Computed values

| Crystal | Symmetry | Case | lab value | Method | Remark | Result |
|---|---|---|---|---|---|---|
| CsDyCdSe₃ | Cmcm, #63 | - | band gap = 2.51 eV (single crystal, (001) face) | HSE06 | 4f levels left out | calculated least direct gap 3.07 eV; calculated band gap with spin-orbit coupling 2.96 eV |
| Zn₂TiO₄ | Imma, #74 | - | - | r²SCAN | - | bulk over shear modulus 2.71; longitudinal sound speed 7.03 km/s; transverse sound speed 3.50 km/s; mean sound speed 3.92 km/s; Debye temperature 529 K; minimum lattice thermal conductivity 1.6 W/(m K) |
| SiSeS | Cmmm | F on S's site, in the growth that favours it most | - | r²SCAN+rVV10 with HSE06 band edges | - | formation energy with Fermi level at valence band top (charge +1) 0.39 eV; formation energy with Fermi level at valence band top (charge 0) 1.52 eV; formation energy with Fermi level at valence band top (charge -1) 3.04 eV |
| Ag₅Ge | Amm2, #38 | same cell size and shape as Ag₅Si | - | vdW-DF | - | density of states within about 0.2 eV of the Fermi level 0.306 states/eV per atom |
| Ba₂Pt₃CuSn₄ | P-4m2, #115 | uniaxial [001] strain of +4.5%, laterally clamped | - | AM05 | - | density of states within about 0.2 eV of the Fermi level 0.534 states/eV per atom |
| BaCuAs | P-6m2, #187 | free holes | - | r²SCAN+SOC | The undoped crystal's own electrons and holes change the coefficient by 10 μV/K or more up to 10¹⁸ per cm³ at 300 K, up to 10¹⁹ at 600 K and up to 10²⁰ at 900 K, and the second set's often at heavier doping and lower temperature too. Those values hang on the gap, and on giving electrons and holes the same relaxation time. r2SCAN usually makes a gap too narrow. HSE06 gives these bands a gap of 0.55 eV | Seebeck coefficient at 300 K (doping 1e+18 per cm³) 201 μV/K; Seebeck coefficient at 300 K (doping 1e+19 per cm³) 194 μV/K; Seebeck coefficient at 300 K (doping 1e+20 per cm³) 78 μV/K |
| a-H₈N₁₃O₉Si₇₀ (2.172 g/cc) | - | - | - | r²SCAN with HSE06's shift | a learned potential made the glass; this method failed a lab check: refractive index | refractive index at 633 nm 3.391 |
| Ba4Nb14O23 | Cmmm | neutral O vacancy, site 4h at 0.34 0 0.5, O-rich | - | r²SCAN | - | unrelaxed formation energy 6.31 eV |
| BaSbO₂Cl | Cmcm, #63 | electron transport | - | HSE06+SOC | - | Seebeck coefficient at 300 K (doping 1e+18 per cm³) -555 μV/K; Seebeck coefficient at 300 K (doping 1e+19 per cm³) -358 μV/K; Seebeck coefficient at 300 K (doping 1e+20 per cm³) -174 μV/K; Seebeck coefficient at 300 K (doping 1e+21 per cm³) -35 μV/K |
| Tl₂Zn₃S₄ | Ibam, #72 | (001) surface | - | r²SCAN+rVV10 | - | surface energy 0.34 J/m² |
| SrCaNi₂ | Amm2, #38 | - | - | r²SCAN | - | interband ε2 (3 eV) 9.7; interband ε2 (5 eV) 2.9 |
| SrRhGe₂ | Cmcm, #63 | - | - | r²SCAN | - | absorption of a small sphere in water (400 to 700 nm) 26 μm²/μm³; absorption of a small sphere in water (700 to 1350 nm) 6.9 μm²/μm³ |
| InSiS | R-3m, #166 | (0001) surface | - | r²SCAN+rVV10 | - | surface ionization energy 6.23 eV |
| Cs2GeClBr5 | I4mm | - | - | PBEsol | - | lowest optical phonon at the zone centre (negative if imaginary) 36.31 cm⁻¹ |
| CsLuMnO₃ | Cmcm, #63 | - | - | r²SCAN+U | - | mean electron effective mass 0.53 electron masses |
| SrCuO2 | Cmcm | O 1s core level, reference: IrO2, in space group 136 | - | r²SCAN | - | binding energy from the valence band top 528.86 eV; binding energy shift -1.14 eV; initial state part of the shift -2.08 eV; screening part of the shift 0.94 eV |
| Nd₂O₂Te | I4/mmm, #139 | electron transport | - | r²SCAN+SOC | - | highest power factor over relaxation time (300 K) 16 ×10¹⁰ W/(m K² s); highest power factor over relaxation time (600 K) 30 ×10¹⁰ W/(m K² s); highest power factor over relaxation time (900 K) 44 ×10¹⁰ W/(m K² s) |
| ZnGaON | P3m1, #156 | - | - | r²SCAN | - | shear modulus 77 GPa; Young's modulus 202 GPa |
| CsSn₂Cl₅ | I4/mcm, #140 | - | - | r²SCAN+rVV10 | - | calculated band gap 3.26 eV |
| Rb₃Ca₂NpS₆ | C2/m, #12 | - | - | r²SCAN+rVV10 | - | electrons per atom (filled shells, Rb 4p) 6.0; band centre from the valence band top (filled shells, Rb 4p) -10.46 eV; electrons per atom (filled shells, Np 6d) 2.6; electrons per atom (filled shells, Np 5f) 3.9; band centre from the valence band top (filled shells, Np 5f) -0.98 eV; electrons per atom (filled shells, S 3p) 5.0 |
| PdGeTe₄ | Cmc2₁, #36 | - | - | r²SCAN+rVV10 | - | formation energy -0.15 eV per atom |
| Sc₄Pd₂AuZn | R-3m, #166 | - | - | r²SCAN | - | unscreened plasma energy of free electrons 5.15 eV; least unscreened plasma energy over polarisations 4.74 eV; lowest plasmon 12.19 eV; plasmonic quality −ε1/ε2 at 633 nm 0.57; sunlight absorbed by an opaque piece 40 %; daylight through a 10 nm film 57 % |
| C₄H₁₂Cl₂PtS₂ | P2₁/c, #14 | under 0.5 GPa | - | HSE06+D3 | - | volume 11.2 Å³ per atom |
| La₂Ru₂Ir₃B₄ | Fmmm, #69 | - | - | r²SCAN | - | resistivity times mean free path along worst axis 21.8 ×10⁻¹⁶ Ω m² |
| Lu₂Co(SO₄)₂(TeO₃)₂ | P-1, #2 | calculated at 600 K | - | r²SCAN+U | - | lattice thermal conductivity (a) 1.6 W/(m K); lattice thermal conductivity (b) 1.0 W/(m K); lattice thermal conductivity (c) 1.1 W/(m K) |
| Na₆PdF₈ | Fm-3m, #225 | - | - | r²SCAN | - | electron density of states mass 7.9 m_e; effective density of conduction states at 300 K 5.6e+20 per cm³; distance to the next conduction band of its spin 0.00 eV; hole mass 13 m_e; hole density of states mass 10 m_e; effective density of valence states at 300 K 8.1e+20 per cm³ |
| Ba₂Sb₂O₂Se₃ | C2/m, #12 | - | - | r²SCAN and r²SCAN+rVV10 | has imaginary modes | electronic permittivity 9.05; refractive index 3.01; birefringence 1.413; reflectance below the gap 0.251; electronic polarisability 40.2 Å³ per formula unit; highest polar longitudinal frequency 636 cm-1 |
| Sr₂(O₂)F₂ | C2/m, #12 | - | - | r²SCAN+rVV10 | - | volume 15.5 Å³ per atom |
| B3 AlSb | - | -3.6% (001) biaxial strain | - | HSE06 | - | lowest optical phonon at the zone centre (negative if imaginary) 330.4 cm⁻¹ |
| Mg₂FeIr₅Si₂ | P4/mbm, #127 | - | - | r²SCAN | - | nearest neighbours (Ir–Si) 2.35 Å; nearest neighbours (Fe–Ir) 2.61 Å; nearest neighbours (Mg–Si) 2.65 Å |
| rhombohedral BaTiO₃(11-20)/PtO₂(010) heterojunction, coincidence cell 3 | - | - | - | r²SCAN+rVV10 with HSE06 band edges | - | valence offset (film less substrate) -0.938 eV; conduction offset (film less substrate) 0.615 eV |
| BaPa₂F₁₁ | Ibam, #72 | - | - | r²SCAN | - | field gradient Vzz (Ba) 3.39 ×10²¹ V/m²; field gradient's asymmetry (Ba) 0.95; quadrupole coupling size (Ba) 19.3 MHz; highest NQR line (Ba) 11.0 MHz |